C6H11O5N in P1 by r²SCAN+rVV10 shifted to the HSE06 gap => refractive index at long wavelengths 1.59, electronic permittivity 2.53, refractive index at 589 nm 1.60, birefringence at long wavelengths 0.082, birefringence at 589 nm 0.086, Abbe number 71
La1 Nb1 O6 Sr2 in P21/c, no. 14 by r²SCAN shifted to the HSE06 gap => refractive index at long wavelengths 2.02, electronic permittivity 4.07, refractive index at 589 nm 2.06, birefringence at long wavelengths 0.014, birefringence at 589 nm 0.016, Abbe number 31